Calculated properties

Within r2SCAN, Ga6AsP5 (No. 21) (-1.6% uniaxial strain parallel to [010]) is found to have an elastic strain energy of 1.728 meV per atom and an applied uniaxial stress (σ > 0 for tension) of -1.622 GPa. Within r2SCAN+U+rVV10, TlFeCl4 (No. 11) is found to have a formation energy relative to the convex hull of 16 meV per atom, a mass density of 3.67 g cm⁻³ and an E_form (SOC) of -1.065 eV atom⁻¹. ScCuCoGa (No. 216) (keeping the ScIrCoGa lattice) was studied in HSE06 (remark: without LO-TO splitting), where its highest-frequency Γ mode without LO–TO splitting equals 294 cm-1. Within r2SCAN+U, ZnFeF4 (No. 65) is found to have a cell volume per atom of 11.9 A^3/atom. Within r2SCAN+rVV10 and r2SCAN, strontium dithionate (SrS2O6) (No. 146) is found to have a 15 component of the elastic stiffness tensor in Voigt notation of 0.7 GPa. Within PBEsol + SOC, dihafnium selenide (Hf2Se) (No. 194) is found to have an electron-phonon resistivity at 300 K of 57.0 uOhm cm. ZnGaAlSO3 (P1) was studied in r2SCAN, where its electron effective mass equals 0.31 m0. LaPt8As2 (No. 12) was studied in r2SCAN, where its magnetic moment equals 0.00 μB per atom. Sr3Ga4Al2 (No. 187) was studied in r2SCAN, where its Bader partial charge averaged over Sr sites equals 1.38 e and its Bader partial charge averaged over Ga sites equals -1.03 e. Within r2SCAN+U+rVV10, MnPO3F·2H2O (P-1) is found to have a bulk modulus K of 46 GPa. Within r2SCAN, CoNi4Rh4 (I4/mmm) is found to have a bulk modulus K of 223 GPa. Within PET-OMAD-S+D3(BJ) (machine-learned potential), SiN2 (Pa-3) (-1.2% biaxial strain in the (001) plane) is found to have an elastic strain energy of 5.865 meV per atom and an average in-plane stress (tensile positive) of -11.02 GPa. Within r2SCAN, La7Co4InGe12 (No. 83) is found to have a 4p-projected electron count per Ge site in the occupied bands of 2.7 and an E_F-referenced center of mass of the occupied Ge 4p partial DOS of -2.65 eV. MgIrF6 (No. 149) was studied in r2SCAN, where its electron density-of-states effective mass equals 39 m0, its effective conduction band density of states (300 K) equals 6.2e+21 cm⁻³, its energy distance to the next-lowest conduction band with the same spin orientation equals 2.55 eV, its hole effective mass equals 27 m0, its m_h* (DOS) equals 33 m0 and its effective density of states at the valence band edge at 300 K equals 4.7e+21 cm⁻³. TcNi2B2 (No. 12) was studied in r2SCAN, where its shear modulus equals 117.8 GPa and its Young's modulus of elasticity equals 311 GPa. Within r2SCAN+D3(BJ)-ATM, KLiS (No. 194) is found to have a cell volume per atom of 22.2 A^3/atom. MgNiFe4O8 (No. 160) was studied in r2SCAN+U and HSE06, where its maximum longitudinal piezoelectric modulus e equals 0.36 C m⁻², its maximum d_33 over all directions equals 1.9 pC/N, its maximum shear piezoelectric coefficient d equals 2.9 pC/N, its hydrostatic charge coefficient d_h (absolute value) equals 0.3 pC/N, its maximum longitudinal piezoelectric voltage coefficient g_33* equals 18.9 mV m/N and its maximum piezoelectric coupling k² for the thickness mode equals 0.4 %. Within r2SCAN, YScInAl (No. 216) is found to have a 5p-projected electron count per In site in the occupied bands of 2.3, an E_F-referenced center of mass of the occupied In 5p partial DOS of -2.60 eV, a 3p-projected electron count per Al site in the occupied bands of 2.2 and an E_F-referenced center of mass of the occupied Al 3p partial DOS of -2.40 eV. Within r2SCAN+rVV10, Cs3ZnBr5 (No. 140) is found to have a cell volume per atom of 37.7 A^3/atom. Within r2SCAN, 6H-zinc selenide (at a temperature of 300 K) is found to have a phononic part of the thermal conductivity of 15 W/m·K, a lattice thermal conductivity κ_pure of isotopically pure material of 16 W/m·K, a phonon thermal conductivity for a grain size of 100 nm of 6.6 W/m·K, a lattice component of thermal diffusivity of 8.6 mm²/s, a constant-volume heat capacity of 1.73 MJ/(m³ K) and a C_v-weighted anharmonic phonon linewidth as % of frequency of 0.95. Experimentally, ZnSe (cubic, F-43m) has a thermal conductivity of 18 W/(m K) (single crystal). ZrSi (010)/SrO (100) was studied in r2SCAN+rVV10 with HSE06 band edges (remark: this method failed a lab check: a barrier's change between two metals on one substrate), where its n-SBH equals 2.76 eV and its p-SBH equals 2.01 eV. Cs2ReBr6 (Fm-3m) was studied in r2SCAN+rVV10, where its nearest-neighbour Re–Br distance equals 2.52 Å and its nearest-neighbour Cs–Br distance equals 3.76 Å. Within r2SCAN+rVV10, a self-localized hole in Cd4Te2SeS (No. 121) (remark: no self-trapped carrier was found) is found to have an E_ST of 0.00 eV. Within r2SCAN+rVV10, C18H14CuN8 (No. 2) is found to have a mean Cu Bader volume of 9.4 Å³, a mean C Bader volume of 10.3 Å³, a mean N Bader volume of 17.0 Å³ and a mean H Bader volume of 6.2 Å³. N-type carriers in Sr4(CN2)N2 (No. 62) was studied in r2SCAN + SOC, where its S (600 K, doping 1e+18 cm⁻³) equals -487 uV/K, its S (600 K, doping 1e+19 cm⁻³) equals -292 uV/K and its S (600 K, doping 1e+20 cm⁻³) equals -119 uV/K. Sc6S5 (C2/m) was studied in r2SCAN, where its superconducting energy gap equals 0.022 meV, its London magnetic penetration depth equals 94 nm, its SC coherence length (ξ) equals 2000 nm, its Sommerfeld constant γ including the electron-phonon factor (1 + λ) equals 17 mJ/(K² mol of formula units), its spin-summed density of states at the Fermi energy equals 0.47 per eV per atom and its intraband plasma frequency Ω_p equals 2.4 eV. Within HSE06, a Bi2OSe2(1 0 2) slab (No. 129) (top layer Bi, then Bi and O, from the bulk band edges) is found to have a surface electron affinity (EA) of 3.33 eV. Within TM, Hf5Ag (No. 123) is found to have a cell volume per atom of 20.9 A^3/atom. Within HSE06, La3BiO4Cl4 (No. 38) is found to have a calculated lowest direct bandgap of 5.16 eV, a calculated band gap including spin-orbit coupling of 4.41 eV and a calculated lowest direct energy gap with spin–orbit effects of 4.61 eV. K2InH5 (No. 123) was studied in SevenNet-0 (machine-learned potential), where its lowest zone-centre optic mode frequency (negative when imaginary) equals 71.43 cm-1. Sr5Sb2O2 (No. 46) was studied in r2SCAN+rVV10 shifted to the HSE06 gap, where its calculated energy difference ΔE (absorption onset minus band gap) equals 0.05 eV, its direct absorption onset at α = 10 μm⁻¹ equals 2.26 eV, its coefficient of direct absorption for 589 nm light equals 4.8 per μm and its limiting efficiency of a 0.5-micrometre-thick solar cell based on the direct absorption spectrum equals 21.1 %. Within r2SCAN, Mg3WRh4 (No. 123) is found to have a W 5d projected DOS at the Fermi level (states/eV per W atom) of 1.13 and a Rh 4d projected DOS at the Fermi level (states/eV per Rh atom) of 0.56.